Simulation summary

When triclinic TbTiVN4 (space group P-1) is calculated with r2SCAN, the density is 5.45 g/cm³ and the energy above competing phases is -4 meV/atom. When rhombohedral Ni3Co3S8 (space group R-3m) is calculated with r2SCAN, the absorption of a small sphere in water (400 to 700 nm) is 17 μm²/μm³ and the absorption of a small sphere in water (700 to 1350 nm) is 5.6 μm²/μm³. When K3NaSn3Se8 (space group P4/nbm) is calculated with r²SCAN+rVV10 shifted to the HSE06 gap, the refractive index at 589 nm (across c) is 2.52 and the refractive index at 589 nm (along c) is 2.78. We ran PBEsol on substitutional scandium on the niobium site in tetragonal TiTaNb2Co8 (space group P-4m2) (1 in 4) and found that its density of states within about 0.4 eV of the Fermi level is 1.405 states/eV per atom, its spin polarisation near the Fermi level is -9.10 % and its largest spin moment on one atom is 0.338 μB. We ran r2SCAN on monoclinic ordered RuAs0.5P1.5 (space group Pm) and found that its elastic constant (C11) is 389 GPa, its elastic constant (C12) is 124 GPa, its elastic constant (C13) is 115 GPa, its elastic constant (C22) is 311 GPa, its elastic constant (C23) is 44.6 GPa and its elastic constant (C33) is 470 GPa. When the (11-20) surface of Nd3CuGeS7 (space group P63) (ending in half a plane of Cu2Ge2S2 over 2 S) is calculated with r2SCAN, the surface energy is 0.94 J/m2. We ran HSE06 on LaInO3 (space group P63cm) and found that its calculated least direct gap is 3.78 eV and its calculated band gap with spin-orbit coupling is 3.63 eV. When orthorhombic Ca4Pd3Ga (space group Pmm2) is calculated with r2SCAN, the states at the Fermi level is 0.32 per eV per atom.